First-principles data

| crystal | symmetry | method | result |
|---|---|---|---|
| YPtB4 | I4/mmm | DFT (r2SCAN) | elastic constant (C11) 429 GPa; elastic constant (C12) 107 GPa; elastic constant (C13) 82.2 GPa; elastic constant (C33) 465 GPa; elastic constant (C44) 95.3 GPa; elastic constant (C66) 122 GPa |
| Ta3Ru2 | P4/mmm | DFT (r2SCAN) | elastic constant (C11) 293 GPa; elastic constant (C12) 270 GPa; elastic constant (C13) 195 GPa; elastic constant (C33) 356 GPa; elastic constant (C44) 89.9 GPa; elastic constant (C66) 86.0 GPa |
| Sr7Ir4O19 | P-1 | DFT (r2SCAN) | elastic constant (C11) 199 GPa; elastic constant (C12) 71.0 GPa; elastic constant (C13) 78.3 GPa; elastic constant (C22) 166 GPa; elastic constant (C23) 64.6 GPa; elastic constant (C33) 190 GPa |
| Sr2CaNpO6 | P2_1/c | DFT (r2SCAN) | elastic constant (C11) 182 GPa; elastic constant (C12) 83.0 GPa; elastic constant (C13) 74.8 GPa; elastic constant (C22) 183 GPa; elastic constant (C23) 70.3 GPa; elastic constant (C33) 176 GPa |
| Sr3ScBi3 | C2/m | r²SCAN+rVV10 | elastic constant (C44) 12.9 GPa; elastic constant (C55) 15.9 GPa; elastic constant (C66) 8.3 GPa; elastic constant (C15) -2.6 GPa; elastic constant (C25) 2.7 GPa; elastic constant (C35) 3.0 GPa |
| Ti2TaGe6 | C222 | DFT (r2SCAN) | elastic constant (C44) 93.1 GPa; elastic constant (C55) 95.6 GPa; elastic constant (C66) 116 GPa |
| GeTe (germanium telluride) | Pmmn | r²SCAN+rVV10 | elastic constant (C44) 22.3 GPa; elastic constant (C55) 40.8 GPa; elastic constant (C66) 28.6 GPa |
| Y3MgAg | Cmcm | DFT (r2SCAN) | elastic constant (C44) 35.4 GPa; elastic constant (C55) 20.7 GPa; elastic constant (C66) 33.4 GPa |
| YAsSe4 | P-1 | r²SCAN+rVV10 | elastic constant (C44) 7.4 GPa; elastic constant (C55) 11.6 GPa; elastic constant (C66) 15.9 GPa; elastic constant (C14) 4.6 GPa; elastic constant (C15) -7.1 GPa; elastic constant (C16) -12.4 GPa |
| NdP3O9 (neodymium metaphosphate) | C222_1 | DFT (r2SCAN) | elastic constant (C44) 14.7 GPa; elastic constant (C55) 20.5 GPa; elastic constant (C66) 30.0 GPa |
| C10H14MnN4O8 | P-1 | r²SCAN+rVV10 | elastic constant (C11) 28.4 GPa; elastic constant (C12) 15.5 GPa; elastic constant (C13) 16.9 GPa; elastic constant (C22) 21.0 GPa; elastic constant (C23) 21.3 GPa; elastic constant (C33) 57.9 GPa |
| L10 CrPt | P4/mmm | DFT (r2SCAN) | elastic constant (C11) 385 GPa; elastic constant (C12) 52.7 GPa; elastic constant (C13) 140 GPa; elastic constant (C33) 340 GPa; elastic constant (C44) 161 GPa; elastic constant (C66) 91.1 GPa |
| ZrAg2Zn9 | R-3m | DFT (r2SCAN) | elastic constant (C11) 148 GPa; elastic constant (C12) 107 GPa; elastic constant (C13) 59.4 GPa; elastic constant (C33) 185 GPa; elastic constant (C44) 36.8 GPa; elastic constant (C14) 10.4 GPa |
| Ba2InRhO6 | Fm-3m | DFT (r2SCAN) | elastic constant (C11) 269 GPa; elastic constant (C12) 94.7 GPa; elastic constant (C44) 76.1 GPa |
| Rh2Al8Si | C2/m | DFT (r2SCAN) | elastic constant (C46) -3.3 GPa |
| Fe2Co | Cmcm | DFT (r2SCAN) | elastic constant (C44) 73.1 GPa; elastic constant (C55) 149 GPa; elastic constant (C66) 126 GPa |